formula  symmetry  theory  remark  result
Rb2CaNiF6  R-3m  PBE+U  -  unit cell volume (hexagonal axes, 60 atoms) 1028 Å³
Cs2K2Mg4SbAs3  I4mm, No. 107  DFT (PBEsol)  -  unit cell volume 720.9 Å³; number of formula units Z 2
Sr2MgAg  P4mm, No. 99  HSE06 hybrid DFT  -  unit cell volume (Z = 1) 137.3 Å³
TaFeRh2  P4/mmm  HISS  doubtful: it relaxed to a cell whose proportions differ from the given one's by over 8%  unit cell volume (4 atoms) 57.21 Å³; volume per atom 14.30 Å³
MgSc2O4  Fd-3m  DFT (PBEsol)  -  unit cell volume (Z = 8) 663.0 Å³
Sr2Ge2Si  I4122, No. 98  r2SCAN meta-GGA  -  unit cell volume (Z = 8) 1114 Å³
LaNbO4  I41/amd, No. 141  r2SCAN meta-GGA  -  unit cell volume 396.2 Å³; number of formula units Z 4
CaRuO3  P6322, No. 182  DFT-LDA  -  unit cell volume 126.7 Å³; number of formula units Z 2
Sr2Co2ScN3  Cmc21, No. 36  r2SCAN meta-GGA  -  unit cell volume (Z = 4) 532.5 Å³
Ba3Ca2Au2Te2  R-3m, No. 166  r2SCAN+rVV10  -  unit cell volume (hexagonal axes, 27 atoms) 1021 Å³
ZrTaMo  Cmmm, No. 65  DFT (PBE)  -  unit cell volume (Z = 4) 225.9 Å³
LuFe4B  P6/mmm  r2SCAN meta-GGA  -  unit cell volume (12 atoms) 152.8 Å³; volume per atom 12.73 Å³
rock-salt EuTe  -  PBE+D3  -  unit cell volume (8 atoms) 264.7 Å³
Ta13W6Pb  P4/mmm, No. 123  r2SCAN+rVV10  -  unit cell volume 348.0 Å³; number of atoms in the cell 20
B4Si  R-3m  r2SCAN meta-GGA  -  unit cell volume (hexagonal axes, Z = 9) 418.4 Å³; volume per atom 9.297 Å³
RbTlZn2Cl8  P-1, No. 2  r2SCAN+rVV10  -  unit cell volume 323.9 Å³; number of atoms in the cell 12
RbSCN  Pbcm, No. 57  r2SCAN+rVV10  -  unit cell volume (Z = 4) 360.5 Å³; volume per atom 22.53 Å³
ScZrInGa  P4mm, No. 99  r2SCAN meta-GGA  -  unit cell volume 81.09 Å³; number of atoms in the cell 4; volume per atom 20.27 Å³
C18H14ClNO4  P-1, No. 2  r2SCAN+rVV10  -  unit cell volume 738.0 Å³; number of atoms in the cell 76
PS2  C2/m  MACE-MPA-0+D3(BJ) (machine-learned potential)  -  unit cell volume (Z = 8) 512.2 Å³
Sr4ScO5  P-3m1, No. 164  r2SCAN meta-GGA  -  unit cell volume (20 atoms) 354.4 Å³
RuCoNiAl3  P4mm, No. 99  DFT (PBEsol)  -  unit cell volume (6 atoms) 72.70 Å³; volume per atom 12.12 Å³
sulfohalite (Na6(SO4)2ClF)  -  r2SCAN meta-GGA  -  unit cell volume 1011 Å³; number of formula units Z 4
CaC2-type KO2  -  r2SCAN+rVV10  -  unit cell volume (6 atoms) 97.62 Å³